MnP-type platinum silicide was studied in HSE, where its unit cell volume equals 119.4 Å³ and its number of formula units Z equals 4.
orthorhombic strontium zirconate (No. 38) was studied in GGA-PBEsol, where its unit cell volume equals 143.5 Å³ and its number of atoms in the cell equals 10.
monoclinic LiSr₂TcO₆ (No. 14) was studied in r²SCAN, where its unit cell volume equals 241.4 Å³ and its number of atoms in the cell equals 20.
orthorhombic In₂GaSb₃ (No. 44) was studied in MACE-MPA-0 (machine-learned potential), where its unit cell volume (Z = 2) equals 406.3 Å³.
Co2WAl2 (I4/mmm) was studied in LDA, where its unit cell volume equals 128.3 Å³ and its number of formula units Z equals 2.
Within r2SCAN+rVV10, orthorhombic LiTl₂Cl₃ (No. 63) is found to have a unit cell volume of 621.6 Å³ and a number of formula units Z of 4.
tetragonal GaRe₂O₆ (No. 136) was studied in GGA-PBEsol, where its unit cell volume (Z = 2) equals 186.1 Å³.
Within GGA-PBEsol, orthorhombic Cr₂MoB₁₂ (No. 71) is found to have a unit cell volume of 230.4 Å³ and a number of formula units Z of 2.
Within PET-OMat-S (machine-learned potential), tetragonal HfZr₃Ta₄N₄ (No. 107) is found to have a unit cell volume of 347.5 Å³, a number of formula units Z of 2 and a volume per atom of 14.48 Å³.
Within PET-MAD-S 1.6 (machine-learned potential), epsilon-ZrH2 (I4/mmm) (remark: doubtful: it relaxed to a cell whose proportions differ from the given one's by over 8%) is found to have a unit cell volume (6 atoms) of 56.60 Å³.
Zr4Ir4Cu4AlGa3 (P-43m) was studied in r²SCAN, where its unit cell volume (16 atoms) equals 248.7 Å³ and its volume per atom equals 15.54 Å³.
half-Heusler lithium zinc arsenide (No. 216) was studied in GGA-PBEsol, where its unit cell volume (12 atoms) equals 203.6 Å³.
Within r²SCAN, trigonal TaNbSi (No. 156) is found to have a unit cell volume (3 atoms) of 52.90 Å³.
Within r²SCAN, monoclinic Ni₇Si₈ (No. 10) is found to have a unit cell volume of 183.2 Å³ and a number of formula units Z of 1.
4H-silver iodide was studied in r2SCAN+D3(BJ), where its unit cell volume (8 atoms) equals 255.9 Å³.
Within GGA-PBEsol, tetragonal MnV₂ (No. 141) is found to have a unit cell volume of 152.2 Å³, a number of atoms in the cell of 12 and a volume per atom of 12.68 Å³.